Ta2CrCo (space group Fm-3m, cubic)
functional: PBEsol+DMFT
electronic heat capacity coefficient γ: 20.952 mJ/(mol K²)

La2Co2I (space group P-6m2)
functional: PBEsol+DMFT
electronic heat capacity coefficient γ: 17.110 mJ/(mol K²)

Hf4PtZn3 (space group Pmm2, orthorhombic)
functional: r2SCAN
energy above hull: 47 meV/atom
cohesive energy: 4.89 eV/atom
states at Fermi level: 0.68 per eV per atom
unenhanced Sommerfeld coefficient: 12.80 mJ/(mol K²)
density: 12.57 g/cm³
formation energy with spin-orbit coupling: -0.446 eV/atom

RuCuAl6 (space group Fm-3m)
functional: PET-OMAD-S (machine-learned potential)
lowest optical phonon at the zone centre (negative if imaginary): 114.7 cm⁻¹
mean linear thermal expansion coefficient at 300 K: 13.68 10⁻⁶/K
mean Grüneisen parameter at 300 K: 2.011
heat capacity at constant pressure at 300 K: 184.40 J/(mol K)
entropy at 298.15 K: 223.60 J/(mol K)

CoAg3Cu2 (space group C2/m, monoclinic)
functional: PBEsol+DMFT
electronic heat capacity coefficient γ: 74.64 mJ/(mol K²)

Ni2AuZn (space group I4/mmm, tetragonal), (001) biaxial strain, ε = -2.25%
functional: PBEsol+DMFT
electronic heat capacity coefficient γ: 12.876 mJ/(mol K²)

In2SnTe (space group I-42d, tetragonal)
functional: r²SCAN, harmonic
ratio of the lowest phonon gap's upper edge to its lower (1 if there is no gap) by r2SCAN: 1.07
zero-point energy by r2SCAN: 19.6 meV per atom
vibrational entropy at 298 K by r2SCAN: 186.0 J/(mol K)

Ga2AlN3 (space group Cmc2_1, orthorhombic)
functional: r²SCAN, harmonic
ratio of the lowest phonon gap's upper edge to its lower (1 if there is no gap) by r2SCAN: 1.04
zero-point energy by r2SCAN: 85.1 meV per atom
vibrational entropy at 298 K by r2SCAN: 83.4 J/(mol K)
harmonic heat capacity per volume at 298 K by r2SCAN: 2.495 MJ/(m³·K)